* tetragonal Pd6AuAl (P4/mmm, no. 123): r²SCAN interband ε2 (3 eV) 9.5, interband ε2 (5 eV) 5.6
* rhombohedral YNiIr2Al4 (R-3m, no. 166): r²SCAN interband ε2 (3 eV) 8.8, interband ε2 (5 eV) 6.0
* tetragonal SrNi2Si2 (I4/mmm, no. 139): RPA@r2SCAN formation energy -0.49 eV/atom
* hexagonal CaY4Si3O13 (P63, no. 173), at 300 K: r²SCAN lattice thermal conductivity 1.4 W/(m K), isotopically pure lattice thermal conductivity 1.5 W/(m K), lattice thermal conductivity in 100 nm grains 1.4 W/(m K), lattice thermal diffusivity 0.60 mm²/s, isochoric heat capacity 2.41 MJ/(m³ K), heat capacity weighted anharmonic linewidth percent of frequency 4.3